DFT results

We ran EAM (force field) on Pt5Cu (P-6m2) and found that its unit cell volume (Z = 1) is 86.48 Å³ and its volume per atom is 14.41 Å³.

We ran DFT (r2SCAN) on Ni6BP2 (P-62m) and found that its unit cell volume (9 atoms) is 89.73 Å³ and its volume per atom is 9.970 Å³.

When MgCdZnHgTe4 (Pmm2) is calculated with DFT-PBEsol, the unit cell volume (8 atoms) is 258.3 Å³.

When CoCuAg2 (P4/mmm) is calculated with DFT-PBEsol, the unit cell volume (4 atoms) is 55.45 Å³ and the volume per atom is 13.86 Å³.

When Pt2ZnSi2 (C2/m) is calculated with vdW-DF2, the unit cell volume (10 atoms) is 180.0 Å³ and the volume per atom is 18.00 Å³.

We ran MACE-MPA-0 (machine-learned potential) on NaBaSF (P4/nmm) and found that its unit cell volume is 186.5 Å³, its number of formula units Z is 2 and its volume per atom is 23.31 Å³.

We ran HISS on Nb2PdPt5 (C222) and found that its unit cell volume is 244.5 Å³, its number of formula units Z is 2 and its volume per atom is 15.28 Å³.

We ran MACE-MPA-0 (machine-learned potential) on Ir4As4TeSe3 (R3) and found that its unit cell volume (hexagonal axes) is 671.3 Å³, its number of formula units Z is 3 and its volume per atom is 18.65 Å³.

When TiFe (Pm-3m) is calculated with DFT-PBEsol, the unit cell volume (2 atoms) is 24.71 Å³.

We ran rSCAN on Nb6RhAu (Pm-3) and found that its unit cell volume is 138.8 Å³, its number of atoms in the cell is 8 and its volume per atom is 17.35 Å³.

We ran DFT (r2SCAN) on K2SCl6 (Fm-3m) and found that its unit cell volume (36 atoms) is 919.5 Å³.

When ZnZrBi (P4/nmm) is calculated with r2SCAN+SOC, the unit cell volume is 136.6 Å³ and the number of formula units Z is 2.

When InAlSb2 (P2/m) is calculated with DFT-PBEsol, the unit cell volume (4 atoms) is 103.5 Å³.

We ran r2SCAN-L on BaCa3O4 (Cmmm) and found that its unit cell volume is 249.8 Å³ and its number of atoms in the cell is 16.

When Cu2HgO3 (Pmmn) is calculated with DFT (r2SCAN), the unit cell volume (12 atoms) is 149.9 Å³ and the volume per atom is 12.49 Å³.

When W6Os7 (R-3m) is calculated with DFT-PBEsol, the unit cell volume (hexagonal axes) is 591.5 Å³, the number of atoms in the cell is 39 and the volume per atom is 15.17 Å³.